Computed values

Compound  Space group  Theory  Lowest optical phonon at the zone centre (negative if imaginary) [cm⁻¹]
ordered In$_{0.5}$Ga$_{0.5}$Sb  P3m1  PET-OMAD-S (machine-learned potential)  33.92